r2SCAN meta-GGA run on Er₃Th [Pm-3m] finished: unit cell volume = 124.2 Å³, number of atoms in the cell = 4
HSE06 hybrid DFT run on W7Ir [C2/m] finished: unit cell volume (16 atoms) = 249.9 Å³
r2SCAN meta-GGA run on ScZrN₂ [P4/nmm] finished: unit cell volume = 93.68 Å³, number of formula units Z = 2, volume per atom = 11.71 Å³
MACE-MPA-0 (machine-learned potential) run on Zn₂HgSn [Cm] finished: unit cell volume = 173.5 Å³, number of atoms in the cell = 8, volume per atom = 21.68 Å³
r2SCAN+U run on Ca₂MoO₄ [Pbca] finished: cell volume V = 369.6 Å³, number of atoms in the cell = 28, volume per atom = 13.20 Å³
r2SCAN+rVV10 run on K₅AuO₂I₂ [Pbam] finished: unit-cell volume = 542.4 Å³, number of atoms in the cell = 20
DFT (PBE) run on Sn [P6₃/mmc] finished: unit cell volume (8 atoms) = 291.6 Å³, volume per atom = 36.46 Å³
PET-OMat-S (machine-learned potential) run on PbCd₄S₃Se₂ [C2/m] finished: unit-cell volume (20 atoms) = 464.9 Å³, volume per atom = 23.25 Å³
PET-OMat-S (machine-learned potential) run on Ta₂Nb₂AsP₃ [Cm] finished: unit cell volume = 263.2 Å³, number of atoms in the cell = 16
mBEEF run on Sr₂PtAuIn₁₂ [I4/mmm] finished: volume of the unit cell = 835.9 Å³, number of atoms in the cell = 32
r2SCAN meta-GGA run on Sc3TiGa12 [P4/mmm] finished: unit-cell volume = 263.8 Å³, number of formula units Z = 1
r2SCAN meta-GGA run on Fe₇Co [Im-3m] finished: unit cell volume (Z = 2) = 184.6 Å³
r2SCAN+D3(BJ) run on Mg2AuGaSe4 [I-42m] finished: conventional cell volume (16 atoms) = 398.8 Å³, volume per atom = 24.92 Å³
MS-B86bl run on MgTaAu₂ [Pmmm] finished: volume of the unit cell (4 atoms) = 68.91 Å³
r2SCAN meta-GGA run on Y₃Cu₃P₄ [R-3m] finished: cell volume (hexagonal axes) = 540.3 Å³, number of formula units Z = 3
DFT-LDA run on NiAl4 [C2/m] finished: conventional cell volume (Z = 2) = 142.7 Å³, volume per atom = 14.27 Å³
r2SCAN meta-GGA run on La₂Pd₃ZnP₄ [P-4m2] finished: unit cell volume = 181.7 Å³, number of formula units Z = 1
PBE+U run on Mg₅CoO₆ [C2/m] finished: conventional cell volume (Z = 2) = 232.6 Å³
r2SCAN meta-GGA run on Ga2Al2NP3 [P3m1] finished: volume of the conventional unit cell = 141.9 Å³, number of formula units Z = 1
r2SCAN meta-GGA run on Fr₂Ga₃ [I4/mmm] finished: unit cell volume (Z = 4) = 686.4 Å³, volume per atom = 34.32 Å³
DFT (PBEsol) run on Al2B4AsP3Sb2 [Cm] finished: unit cell volume = 406.7 Å³, number of formula units Z = 2
DFT (PBEsol) run on InAl2C [R-3m] finished: unit-cell volume (hexagonal axes) = 190.0 Å³, number of atoms in the cell = 12
DFT (PBE) run on RbMnTe2 [I-4m2] finished: cell volume = 284.4 Å³, number of formula units Z = 2
r2SCAN+D4 run on GaGe₂Br₇ [C2/m] finished: cell volume (Z = 4) = 1315 Å³, volume per atom = 32.88 Å³